DFT results

Q: What does r2SCAN give for O in place of C at the interface of TiC(111) on 4H-SiC(0001) (3.05×10¹⁴ per cm²) (remark: a lone dopant may differ; an idealized interface; this method failed its lab check on Si and Ge)?
A: The segregation energy (from the interior of 4H-SiC) is -3.63 eV, the segregation energy (from the interior of TiC) is 0.60 eV, the partition energy (inside TiC less inside 4H-SiC) is -4.23 eV and the shift of the electron barrier (doped less clean) is -0.10 eV.

Task: estimate the HSE06 result for the Si-on-Si0.75Ge0.25(001) heterojunction with Mg incorporated on an interfacial Ge or Si lattice site (1.66 x 10^14 cm^-2) (remark: the alloy is an ordered stand-in).
Answer: segregation energy (from the interior of Si0.75Ge0.25) -0.06 eV, segregation energy (from the interior of Si) -0.28 eV and partition energy (inside Si less inside Si0.75Ge0.25) 0.23 eV

Q: What does HSE06 give for Se_Ge at the NiGe(001)/Ge(001) interface (1.03 x 10^14 cm^-2) (remark: a nearly equal site gives another shift; the contact is strongly strained; the reference site may not be converged; an idealized interface; the same calculation in r2SCAN failed its lab check)?
A: The segregation energy (from the interior of Ge) is -2.20 eV, the segregation energy (from the interior of NiGe) is -1.19 eV and the partition energy (inside NiGe less inside Ge) is -1.01 eV.

Q: What does r2SCAN give for the GaP/Si(001) heterojunction with Al replacing an interfacial Si atom (0.84 x 10^14 cm^-2)?
A: The segregation energy (from the interior of Si) is -1.00 eV.

Task: estimate the HSE06 result for the Bi-for-Ge or Bi-for-Si substitution at the heterointerface of SiO2 on (001)-oriented Si0.5Ge0.5 (1.62 x 10^14 cm^-2) (remark: an idealized interface; this method failed its lab check).
Answer: segregation energy (from the interior of Si0.5Ge0.5) 0.00 eV

Q: What does r2SCAN give for Y in place of Ni at the interface of NiSi0.5Ge0.5(10-1) on Si0.5Ge0.5(111) (0.94×10¹⁴ per cm²) (remark: another sort of site lies lower; an idealized interface; this method failed its lab check)?
A: The segregation energy (from the interior of NiSi0.5Ge0.5) is -3.09 eV and the shift of the electron barrier (doped less clean) is -0.05 eV.

Task: estimate the r2SCAN result for Mg in place of Ge or Si at the interface of Si0.5Ge0.5 on Ge(001) (1.55×10¹⁴ per cm²) (remark: the alloy is an ordered stand-in).
Answer: segregation energy (from the interior of Ge) 0.03 eV, segregation energy (from the interior of Si0.5Ge0.5) -0.41 eV and partition energy (inside Si0.5Ge0.5 less inside Ge) 0.44 eV